DFT results

formula; symmetry; functional; remark; formation energy from the elements [eV atom⁻¹]
Hf3Al5B; R32; HSE06; -; -0.24
VMoSi4; C2/m; MS-PBEl; doubtful: it includes the strain energy of another functional's geometry; -0.39